DFT results

r²SCAN+U predicts that Sr2TiMoO6 [I4/m] has a density ρ of 5.57 g/cm^3.
r²SCAN+rVV10 gives CsGdS4 [P4/nbm] a density ρ of 4.52 g/cm^3, an energy above the convex hull of competing phases of 4 meV/atom and an atomization energy per atom of 4.35 eV atom⁻¹.
DFT-r2SCAN gives antiperovskite Mg3AsN [Pm-3m] a density ρ of 3.62 g/cm^3, an energy above the convex hull of competing phases of -35 meV/atom and an atomization energy per atom of 3.45 eV atom⁻¹.
DFT-PBE gives Rb2BeMnO4 [C2] a density ρ of 4.19 g/cm^3, an energy above the convex hull of competing phases of 106 meV/atom and an atomization energy per atom of 4.51 eV atom⁻¹.
DFT-r2SCAN gives RuIrZn2 [R-3m] a density ρ of 12.74 g/cm^3, an atomization energy per atom of 4.17 eV atom⁻¹ and an electronic density of states at the Fermi level N(EF) of 0.36 per eV per atom.
r²SCAN+rVV10 predicts that TlBiSe2 [R-3m] has a density ρ of 8.03 g/cm^3 and an energy above the convex hull of competing phases of -63 meV/atom.
r²SCAN+U gives Sr2GdMoO6 [P21/c] a density ρ of 6.14 g/cm^3 and an energy above the convex hull of competing phases of 2 meV/atom.
DFT-PBEsol gives Zn4Te3O [P-43m] a density ρ of 5.946 g/cm^3, an average distance from each atom to its closest neighbor of 2.276 Å, a length of lattice vector a of 5.692 Å, an avg. distance from Te to its 4 NNs of 2.624 Å and an avg. distance from O to its 4 NNs of 2.067 Å.
DFT-r2SCAN gives MnTiN2 [P3m1] a density ρ of 5.11 g/cm^3, an energy above the convex hull of competing phases of 40 meV/atom and an atomization energy per atom of 5.60 eV atom⁻¹.
DFT-r2SCAN predicts that LiPaO3 [Pm-3m] has a density ρ of 5.89 g/cm^3 and an atomization energy per atom of 6.40 eV atom⁻¹.
r²SCAN+rVV10 predicts that K2Hg5Se6 [P1] has a density ρ of 7.00 g/cm^3, an energy above the convex hull of competing phases of 40 meV/atom and an atomization energy per atom of 2.20 eV atom⁻¹.
r²SCAN+rVV10 predicts that BaSi3P2Se4 [P2_1] has a density ρ of 4.03 g/cm^3, an energy above the convex hull of competing phases of 46 meV/atom and an atomization energy per atom of 4.22 eV atom⁻¹.
r²SCAN+rVV10 predicts that Cs4CrAgAs3 [Pm] has a density ρ of 4.69 g/cm^3, an energy above the convex hull of competing phases of 22 meV/atom and an atomization energy per atom of 2.62 eV atom⁻¹.
DFT-r2SCAN gives RbPb2F5 [Cccm] a density ρ of 6.00 g/cm^3 and an atomization energy per atom of 3.94 eV atom⁻¹.
DFT-r2SCAN predicts that Ca3Ni7Be2 [R-3m] has a density ρ of 5.56 g/cm^3, an energy above the convex hull of competing phases of 39 meV/atom, an atomization energy per atom of 4.06 eV atom⁻¹ and an electronic density of states at the Fermi level N(EF) of 0.65 per eV per atom.
Experiment gives Zr (P63/mmc) a density of 6.51 g/cm³. DFT-PBEsol gives Zr [Fm-3m] a density ρ of 6.809 g/cm^3, an average distance from each atom to its closest neighbor of 3.157 Å, a length of lattice vector a of 4.465 Å and a closest interatomic contact involving zirconium of 3.157 Å.
r²SCAN+rVV10 predicts that KDyS2 [R-3m] has a density ρ of 4.35 g/cm^3 and an energy above the convex hull of competing phases of -208 meV/atom.
DFT-r2SCAN gives perovskite CsCaH3 [Pm-3m] a density ρ of 3.00 g/cm^3, an energy above the convex hull of competing phases of 6 meV/atom and an atomization energy per atom of 2.46 eV atom⁻¹.
DFT-r2SCAN predicts that La5AcIn2 [I4/mmm] has a density ρ of 7.10 g/cm^3, an energy above the convex hull of competing phases of 27 meV/atom, an atomization energy per atom of 3.85 eV atom⁻¹ and an electronic density of states at the Fermi level N(EF) of 1.62 per eV per atom.
DFT-PBEsol predicts that TiMoGe [R3m] has a density ρ of 7.452 g/cm^3, an average distance from each atom to its closest neighbor of 2.622 Å, a length of lattice vector a of 3.036 Å, a unit-cell parameter c of 18.13 Å and an average distance from the Ge site to its 6 nearest neighbors of 2.698 Å.
Measurements on K2FeF5 (orthorhombic, Pn2_1a, Pna21) find a density of 3.16 g/cm³ (measured density). DFT-r2SCAN predicts that K2FeF5 [C2/m] has a density ρ of 3.21 g/cm^3, an energy above the convex hull of competing phases of -21 meV/atom and an atomization energy per atom of 4.26 eV atom⁻¹.
r²SCAN+rVV10 gives BiMnO(AsO4) [P-1] a density ρ of 6.42 g/cm^3, an energy above the convex hull of competing phases of 28 meV/atom and an atomization energy per atom of 4.55 eV atom⁻¹.
DFT-r2SCAN predicts that SrZn2P2 [P-3m1] has a density ρ of 4.55 g/cm^3, an energy above the convex hull of competing phases of -98 meV/atom and an atomization energy per atom of 3.14 eV atom⁻¹.
DFT-r2SCAN predicts that Li4BaZn4 [P-3m1] has a density ρ of 3.86 g/cm^3, an atomization energy per atom of 1.72 eV atom⁻¹ and an electronic density of states at the Fermi level N(EF) of 0.446 per eV per atom.